Simulation summary

According to HSE06 hybrid DFT, In5GaAl2O12 in P1, triclinic has a unit-cell volume of 228.1 Å³ and a number of formula units Z of 1.

At the r2SCAN meta-GGA level, Ti2MoReRh2C3 in R3m, rhombohedral shows a cell volume (hexagonal axes, 27 atoms) of 312.9 Å³.

At the HSE06 hybrid DFT level, Ba2Sr2Mg4SiGe3 in I4mm, tetragonal shows a unit cell volume of 661.0 Å³, a number of formula units Z of 2 and a volume per atom of 27.54 Å³.

At the HSE06 hybrid DFT level, SrSbN in P2_1/m, monoclinic shows a conventional cell volume (6 atoms) of 143.5 Å³.

According to PBE+U, half-Heusler YNiSb has a unit cell volume of 259.9 Å³ and a number of atoms in the cell of 12.

According to r2SCAN+rVV10, In2GaAlSe6 in C2/c, monoclinic has a cell volume V of 1031 Å³ and a number of formula units Z of 4.

According to r2SCAN meta-GGA, La3PdIn11 in P4/mmm, tetragonal has a cell volume V of 389.1 Å³ and a number of formula units Z of 1.

At the DFT (PBE) level, Ni (nickel) in Fm-3m, cubic shows a volume of the conventional unit cell (4 atoms) of 43.56 Å³.